{"compound": "awaruite (Ni3Fe)", "method": "DFT-LDA", "unit cell volume [Å³]": 41.02, "number of formula units Z": 1}
{"compound": "Cs2Th2S5", "space_group": "Cmce", "method": "r²SCAN+rVV10", "volume of the conventional unit cell [Å³]": 1044, "number of atoms in the cell": 36}
{"compound": "Cu2ZnSiS4", "space_group": "Pc", "method": "DFT-LDA", "unit cell volume (16 atoms) [Å³]": 273.9}
{"compound": "BaYCo4P4", "space_group": "P4/mmm", "method": "r2SCAN meta-GGA", "volume of the unit cell [Å³]": 158.9, "number of formula units Z": 1}
{"compound": "ZnBr2", "space_group": "P42/nmc", "method": "rVV10", "unit cell volume (6 atoms) [Å³]": 172.2}
{"compound": "YLu2Au3", "space_group": "P4/mmm", "method": "DFT (PBEsol)", "cell volume [Å³]": 129.1, "number of atoms in the cell": 6}
{"compound": "Ca2SnPBr3", "space_group": "P4/mmm", "method": "r²SCAN+rVV10", "volume of the unit cell (7 atoms) [Å³]": 203.4}
{"compound": "Ta3VC4", "space_group": "Cmmm", "method": "SevenNet-0 (machine-learned potential)", "cell volume V [Å³]": 172.1, "number of atoms in the cell": 16}
{"compound": "Pd8GeTe", "space_group": "P-4", "method": "r²SCAN+rVV10", "unit-cell volume [Å³]": 160.4, "number of atoms in the cell": 10}
{"compound": "RhPd5Au3", "space_group": "Imm2", "method": "DFT (PBEsol)", "volume of the conventional unit cell (Z = 2) [Å³]": 273.9, "volume per atom [Å³]": 15.22}
{"compound": "Hf2ZrNbO8", "space_group": "Pmm2", "method": "DFT (PBEsol)", "unit cell volume (Z = 1) [Å³]": 128.9, "volume per atom [Å³]": 10.74}
{"compound": "SrCaPd6Ga", "space_group": "Cm", "method": "BEEF-vdW", "conventional cell volume (Z = 2) [Å³]": 354.0}
{"compound": "NiGaO(AsO4)", "space_group": "C2/c", "method": "HSE06 hybrid DFT", "volume of the conventional unit cell (32 atoms) [Å³]": 365.8}
{"compound": "Pb3Zn3WO6(PO4)2", "space_group": "P321", "method": "r2SCAN meta-GGA", "cell volume [Å³]": 316.2, "number of formula units Z": 1, "volume per atom [Å³]": 13.75}
{"compound": "fcc Pt", "method": "GFN1-xTB (tight binding)", "cell volume (4 atoms) [Å³]": 69.09, "volume per atom [Å³]": 17.27}
{"compound": "SiSb", "space_group": "R3m", "method": "r²SCAN+D3(BJ)+SOC", "conventional cell volume (hexagonal axes, Z = 6) [Å³]": 338.7, "volume per atom [Å³]": 28.23}